Computed values

* ordered InP<sub>0.5</sub>Sb<sub>0.5</sub> (P-4m2, tetragonal): r2SCAN+rVV10 volume of the unit cell (4 atoms) 119.4 Å³
* Na₃LuSb₂F₁₂ (P3): DFT-r2SCAN volume of the conventional unit cell (Z = 1) 231.3 Å³